We ran r2SCAN+rVV10 on Cs₃DyPm₂Se₆ (C2/m) (remark: 4f levels left out) and found that its distance to the convex hull is 3 meV/atom and its mass density is 5.55 g cm⁻³.

We ran r2SCAN+rVV10 on CsNpRbS₃ (C2/c) and found that its calculated direct gap E_g^dir is 0.88 eV and its calculated band gap including spin-orbit coupling is 0.80 eV.

We ran DFT (r2SCAN) on CsMg4P2As (P4/mmm) and found that its unit-cell edge length a is 4.406 Å, its lattice constant c is 10.66 Å, its mass density is 2.943 g cm⁻³ and its average nearest-neighbor distance is 2.732 Å.

We ran r2SCAN with HSE06 band edges on a Zn-on-Pt antisite in double perovskite La₂O₆PtZn (in the growth limit that most favours this defect) (remark: further charges may be stable) and found that its energy of formation for net charge -2 with the electron chemical potential at the VBM is 3.33 eV.

We ran DFT-PBEsol on Lu₂O₅Sr₃Te (P4/mmm) and found that its V/N is 19 Å³ per atom.

We ran r2SCAN shifted to the HSE06 gap on EuKO₄P (Pnma) and found that its refractive index at 589 nm for light polarized along a is 1.72, its refractive index n_b at 589 nm is 1.70 and its n (E ∥ c, λ = 589 nm) is 1.71.

We ran hybrid DFT (HSE06) on O₄VW (I4₁md) and found that its calculated direct gap E_g^dir is 0.92 eV.

When FeMn₂Pd₈ (C2/m) is calculated with DFT (r2SCAN), the compression modulus is 165 GPa.

We ran r2SCAN+U on Ni₂O₈SrV₂ (I4₁cd) (calculated at 300 K) and found that its median mean free path (MFP) of heat-conducting phonons is 17 nm, its median v_g of heat-carrying phonons is 2.6 km s⁻¹ and its median lifetime of heat-carrying phonons is 6.5 ps.

We ran DFT (r2SCAN) on Bi₂CoY₆ (P6̄2m) and found that its mean formation energy of a set of vacancies is 1.49 eV.

We ran DFT (r2SCAN) on the (011̄2) face of Chevrel-phase Mo₃S₄ (S-terminated, with S and Mo beneath) and found that its average surface stress (f_xx + f_yy)/2 (positive in tension) is -0.1 N/m.

We ran r2SCAN+rVV10 on the 119Sn Mössbauer spectrum of SnNb4Se8 (C2/m) and found that its tin isomer shift referenced to SnO₂ or CaSnO₃ is 3.71 mm/s, its tin quadrupole splitting Δ is -0.15 mm/s, its V_zz at the Sn nucleus is 1.72 ×10²¹ V/m² and its asymmetry parameter of the electric field gradient at Sn is 0.45.